Simulation summary

Within SevenNet-l3i5 (machine-learned potential), Ba2TiSnO6 (No. 123) is found to have a cell volume V of 138.9 Å³, a number of atoms in the cell of 10 and a volume per atom of 13.89 Å³.
B2 CuZn was studied in GGA-PBE, where its cell volume V equals 26.14 Å³ and its number of atoms in the cell equals 2.
Zr2Ir (No. 140) was studied in LDA, where its cell volume V equals 230.4 Å³ and its number of atoms in the cell equals 12.
CsInSe2 (No. 5) was studied in GGA-PBE, where its cell volume V equals 1187 Å³ and its number of formula units Z equals 8.